MS-B86bl run on tetragonal Co5Pd(110) in P4/mmm, tetragonal, 7.2 Å thick film (remark: doubtful: it includes the strain energy of another functional's geometry) finished: surface energy = 2.11 J/m2